{"formula": "β-Si3N4", "sg": "P63/m", "case": "B on Si's site next to B on Si's site", "xc": "HSE06", "remark": "shallow levels aren't counted", "lowest stable charge [e]": -2}
{"formula": "cubic calcium fluoride", "case": "Hᵢ-Y_Ca associate", "xc": "HSE06", "remark": "the host may rearrange around Y_Ca–H_i(-2); shallow levels aren't counted", "lowest stable charge [e]": -2}
{"formula": "monoclinic HfO2", "sg": "P21/c", "case": "F on O's site next to N on O's site", "xc": "HSE06", "remark": "shallow levels aren't counted", "lowest stable charge [e]": -1}
{"formula": "IGZO (InGaZnO₄)", "sg": "P2/m", "case": "v_In-Zn_Ga associate, ordered alloy phase", "xc": "HSE06", "remark": "Zn_Ga–v_In(-4) can rearrange into a lower defect; Zn_Ga–v_In(-4) may not be converged; Zn_Ga–v_In can rearrange into a lower defect; shallow levels aren't counted", "lowest stable charge [e]": -4}
{"formula": "quartz (silica)", "sg": "P3₂21", "case": "Cuᵢ-S_O associate", "xc": "HSE06", "remark": "the host may rearrange around S_O–Cu_i(-1); shallow levels aren't counted", "lowest stable charge [e]": -1}
{"formula": "2H-molybdenum disulfide", "sg": "P6₃/mmc", "case": "Ti_Mo-P_S associate", "xc": "HSE06", "remark": "P_S–Ti_Mo(-3) may not be converged; shallow levels aren't counted", "lowest stable charge [e]": -3}
{"formula": "sphalerite zinc telluride", "case": "v_Zn-P_Te associate", "xc": "HSE06", "remark": "P_Te–v_Zn can rearrange into a lower defect; shallow levels aren't counted", "lowest stable charge [e]": -3}
{"formula": "zinc-blende GaAs", "sg": "F-43m", "case": "C on As's site next to a vacancy of Ga", "xc": "HSE06", "remark": "C_As–v_Ga can rearrange into a lower defect; shallow levels aren't counted", "lowest stable charge [e]": -3}
{"formula": "4H-SiC", "sg": "P63mc", "case": "Cl on C's site next to interstitial N", "xc": "HSE06", "remark": "shallow levels aren't counted", "lowest stable charge [e]": -1}
{"formula": "hexagonal gallium nitride", "case": "Ca_Ga-As_N associate", "xc": "HSE06", "remark": "As_N–Ca_Ga can rearrange into a lower defect; shallow levels aren't counted", "lowest stable charge [e]": -1}
{"formula": "diamond cubic silicon", "sg": "Fd3̄m", "case": "Niᵢ-Sn_Si associate", "xc": "HSE06", "remark": "Sn_Si–Ni_i(0) is lower with its parts further apart; shallow levels aren't counted", "lowest stable charge [e]": 0}
{"formula": "monoclinic gallium oxide", "case": "S_O-C_O associate", "xc": "HSE06", "remark": "shallow levels aren't counted", "lowest stable charge [e]": 0}
{"formula": "alpha-alumina", "case": "Hf_Al-C_Al associate", "xc": "HSE06", "remark": "C_Al–Hf_Al(-4) can rearrange into a lower defect; C_Al–Hf_Al(-4) has rearranged away from the named sites; the host may rearrange around C_Al–Hf_Al(-4); C_Al–Hf_Al(-4) may not be converged; shallow levels aren't counted", "lowest stable charge [e]": -4}